{"compound": "β-trisilicon tetranitride(0001) surface", "space_group": "P63/m, #176", "system": "film 7.3 angstroms in thickness", "method": "DFT-PBEsol", "remark": "doubtful: it includes the strain energy of another functional's geometry", "surface energy σ [J m-2]": 2.87, "lab value": "Si3N4 (phase not stated): mean surface energy 1.8 J/m² (powder, clean, not oxidised)"}
{"compound": "Ni7Ba12", "space_group": "R-3m, #166", "method": "DFT-r2SCAN", "remark": "the magnetic order is undecided", "largest site-resolved magnetic moment [Bohr magnetons]": 0.68, "magnetization [T]": 0.06, "abs(P(E_F)) [%]": 0.0, "ferromagnetic stabilization energy relative to the lowest competing magnetic order [meV per magnetic atom]": 2}
{"compound": "Ag Σ5(310) with B and Y", "method": "PBE", "grain boundary energy (GBE) [J m-2]": -0.301, "work of separation [J m-2]": 1.65, "grain-boundary expansion e_GB [Å]": 1.21}
{"compound": "NbHfP", "space_group": "Pnma, #62", "method": "DFT-r2SCAN", "average volume per atom [Å^3/atom]": 16.7}
{"compound": "V3CrO5F", "space_group": "P1, #1", "method": "r²SCAN+rVV10", "net magnetic moment μ [μB per atom]": 0.00}
{"compound": "Bi2CoSc6", "space_group": "P-62m, #189", "method": "DFT-r2SCAN", "ρ [g cm⁻³]": 6.04, "decomposition energy (negative if stable) [meV per atom]": 8, "crystal binding energy relative to isolated atoms [eV per atom]": 4.22, "D(E_F) [per eV per atom]": 0.60}
{"compound": "Bi3O2S2Cl", "space_group": "I4mm, #107", "method": "r²SCAN+D4", "ρ [g cm⁻³]": 7.52, "decomposition energy (negative if stable) [meV per atom]": -3}
{"compound": "aluminium orthophosphate (AlPO4)", "space_group": "I-4, #82", "system": "+1.2% strain applied along the [110] axis", "method": "AM05", "lowest ω_opt(Γ) (< 0 if imaginary) [cm⁻¹]": 133.9}
{"compound": "Be2LuCaB2", "space_group": "P-6m2, #187", "method": "DFT-r2SCAN", "width of the transparency window above the lowest plasmon [eV]": 0.00, "width of the hyperbolic energy window [eV]": 0.13, "CIELAB chroma": 1, "color coordinate L*": 84, "a* (redness/greenness)": 1, "b* (yellowness/blueness)": 0.00}
{"compound": "lutetium orthotantalate (LuTaO4)", "space_group": "P21212, #18", "method": "r²SCANh", "calculated lowest direct bandgap [eV]": 4.57, "ρ [g cm⁻³]": 9.32, "decomposition energy (negative if stable) [meV per atom]": 92, "lab value": "LuTaO4 (phase not stated): density 9.75 g/cm³"}
{"compound": "KTi2CO2", "space_group": "P-3m1", "method": "DFT-r2SCAN", "average volume per atom [Å^3/atom]": 11.5}
{"compound": "AlYTe3", "space_group": "I-4m2, #119", "method": "rev-vdW-DF2", "net magnetic moment μ [μB per atom]": 0.00}
{"compound": "Al3Fe2Si", "space_group": "Fd-3m, #227", "method": "DFT-r2SCAN", "net magnetic moment μ [μB per atom]": 0.00}
{"compound": "BaFeO2F", "space_group": "P4/mmm", "method": "DFT-HSE06", "calculated energy gap [eV]": 2.90}
{"compound": "PtMgO3", "space_group": "R-3, #148", "system": "temperature: 300, grain: 20", "method": "Boltzmann equation in PET-MAD, on a structure that the potential relaxed and DFT didn't", "average lattice thermal conductivity at 300 K from the Boltzmann transport equation with a machine-learned potential [W/(m K)]": 18.48, "largest principal value of the lattice thermal conductivity tensor at 300 K (machine learning interatomic potential, phonon BTE) [W/(m K)]": 21.42, "lowest directional lattice thermal conductivity at 300 K from the Boltzmann transport equation with a machine-learning interatomic potential [W/(m K)]": 12.59, "lattice thermal conductivity anisotropy ratio κ_max/κ_min at 300 K (BTE, machine-learned potential)": 1.70, "mean lattice contribution to the thermal conductivity at 300 K with all elements monoisotopic (Boltzmann equation, machine-learnt potential) [W/(m K)]": 18.66, "MLIP-BTE average phonon linewidth normalized by frequency at 300 K [%]": 1.0}
{"compound": "MoFe2I6", "space_group": "P-1, #2", "method": "r²SCAN+U+rVV10", "ρ [g cm⁻³]": 5.28}
{"compound": "CsBTeS", "space_group": "C2/m", "method": "r²SCAN+rVV10", "formation energy per atom [eV per atom]": -0.71}
{"compound": "diarsenic triselenide (As2Se3)", "space_group": "C2/m, #12", "system": "two-dimensional (2D) nanosheet, number of layers: 2", "method": "PBE+D3(BJ)", "energy of cleavage [J m-2]": 0.53}
{"compound": "SeIBr", "space_group": "Pna21, #33", "method": "r²SCAN+D4", "calculated energy gap [eV]": 1.33}
{"compound": "HfVS2Se2", "system": "two-dimensional (2D) nanosheet, biaxially strained in plane by +0.5%", "method": "DFT-PBE", "near-E_F spin polarization [%]": 85.06, "max. atomic spin moment m_s [Bohr magnetons]": 1.172, "strain energy per atom [meV per atom]": 0.368, "average in-plane stress σ_2D (+ tensile, − compressive) [N/m]": 0.376}
{"compound": "La3Sr", "space_group": "Pm-3m, #221", "method": "DFT-PBEsol", "average volume per atom [Å^3/atom]": 37.2}
{"compound": "CaMnO3", "space_group": "Pnma", "method": "r²SCAN+U+rVV10", "largest site-resolved magnetic moment [Bohr magnetons]": 2.53, "magnetization [T]": 0.00, "ferromagnetic stabilization energy relative to the lowest competing magnetic order [meV per magnetic atom]": -22, "lab value": "ordered moment 2.75 μB (orthorhombic perovskite, for Mn)"}
{"compound": "MgK6O4", "space_group": "P63mc, #186", "method": "DFT-r2SCAN", "net magnetic moment μ [μB per atom]": 0.00}
{"compound": "TiP-type zirconium monoarsenide", "space_group": "P63/mmc, #194", "method": "the RPA on formation and cohesion (on PBEsol's orbitals)", "RPA cohesive energy [eV per atom]": 5.66}